DFT results

Task: estimate the vdW-DF3-opt1 result for SrPbZr3O8 (Cm).
Answer: unit cell volume (Z = 2) 400.5 Å³ and volume per atom 15.40 Å³

Task: estimate the PET-MAD-S 1.6 (machine-learned potential) result for Ca2HfSe4 (#139).
Answer: unit cell volume (14 atoms) 388.4 Å³

Q: What does MACE-MPA-0+D3(BJ) (machine-learned potential) give for Cs2RbIrO6 (#225)?
A: The unit cell volume is 791.6 Å³ and the number of atoms in the cell is 40.

Q: What does r2SCAN give for YI2 (#160)?
A: The unit cell volume (hexagonal axes, Z = 3) is 340.6 Å³ and the volume per atom is 37.84 Å³.

Task: estimate the r2SCAN+D3(BJ) result for calcium disulfide (#33).
Answer: unit cell volume (Z = 4) 267.1 Å³

Q: What does BLYP give for zinc-blende BeSe (F-43m)?
A: The unit cell volume is 144.1 Å³ and the number of atoms in the cell is 8.

Q: What does PET-OMat-S (machine-learned potential) give for ilmenite-type zinc metasilicate?
A: The unit cell volume (hexagonal axes, 30 atoms) is 280.3 Å³.

Task: estimate the r2SCAN+rVV10 result for GeSeTe (#12).
Answer: unit cell volume 310.2 Å³ and number of atoms in the cell 12

Task: estimate the PET-OMat-S (machine-learned potential) result for perovskite-type Sc3BIn.
Answer: unit cell volume 103.2 Å³, number of atoms in the cell 5 and volume per atom 20.64 Å³

Task: estimate the PBE+D3(BJ) result for MoSTe (#164).
Answer: unit cell volume (Z = 2) 123.4 Å³

Task: estimate the PBE result for hexagonal diamond silicon (#194).
Answer: unit cell volume 81.67 Å³ and number of atoms in the cell 4

Task: estimate the PBEsol result for Ga5P3Sb2 (#119).
Answer: unit cell volume 464.2 Å³ and number of formula units Z 2

Q: What does PBE give for Pb2SnSe3 (#164)?
A: The unit cell volume is 175.0 Å³, the number of formula units Z is 1 and the volume per atom is 29.17 Å³.

Task: estimate the GFN1-xTB (tight binding) result for Ga4Al2P5Sb (#156).
Answer: unit cell volume (12 atoms) 272.7 Å³

Q: What does r2SCAN give for Nb6BiSb (#200)?
A: The unit cell volume (Z = 1) is 150.4 Å³.

Task: estimate the BEEF-vdW result for MgWN2 (#186).
Answer: unit cell volume (Z = 2) 88.65 Å³

Q: What does r2SCAN give for hexagonal YGaO3 (#185)?
A: The unit cell volume (30 atoms) is 368.7 Å³.

Task: estimate the SevenNet-l3i5+D3(BJ) (machine-learned potential) result for mercury sulfide (#186).
Answer: unit cell volume (8 atoms) 208.5 Å³

Task: estimate the r2SCAN+D3(BJ) result for PHF2 (#19).
Answer: unit cell volume 195.1 Å³ and number of formula units Z 4

Task: estimate the SevenNet-l3i5 (machine-learned potential) result for CaSc2Au3 (#123).
Answer: unit cell volume (6 atoms) 127.3 Å³ and volume per atom 21.22 Å³

Q: What does r2SCAN give for T-lanthanum cuprate (#139)?
A: The unit cell volume is 188.4 Å³, the number of formula units Z is 2 and the volume per atom is 13.46 Å³.

Task: estimate the r2SCAN+D4 result for antimonyl chloride (#62).
Answer: unit cell volume (12 atoms) 267.0 Å³ and volume per atom 22.25 Å³

Q: What does r2SCAN give for Cr5Rh6Si (#71)?
A: The unit cell volume (24 atoms) is 321.8 Å³.

Task: estimate the r2SCAN+D3(BJ)-ATM+SOC result for BaAlAu2Ga (#119).
Answer: unit cell volume (Z = 2) 226.3 Å³

Task: estimate the r2SCAN+rVV10 result for C12H17NO3 (#2).
Answer: unit cell volume (66 atoms) 574.2 Å³

Task: estimate the r2SCAN result for NaLiAu2Pb2Te4 (#3).
Answer: unit cell volume 310.5 Å³ and number of formula units Z 1

Task: estimate the PET-OMat-S (machine-learned potential) result for AuCoSn2 (#51).
Answer: unit cell volume 162.0 Å³ and number of formula units Z 2

Task: estimate the MACE-MPA-0 (machine-learned potential) result for YAlO3 (P3m1).
Answer: unit cell volume (Z = 1) 65.43 Å³

Q: What does LDA give for B20 ruthenium monosilicide?
A: The unit cell volume (8 atoms) is 101.7 Å³.

Task: estimate the r2SCAN result for Fr3RuH7 (#42).
Answer: unit cell volume (44 atoms) 830.7 Å³ and volume per atom 18.88 Å³

Task: estimate the revTPSS result for Ta2V3Nb (R-3m).
Answer: unit cell volume (hexagonal axes, Z = 3) 281.6 Å³

Q: What does r2SCAN+rVV10 give for LaMnInSe3 (#62)?
A: The unit cell volume is 644.2 Å³ and the number of formula units Z is 4.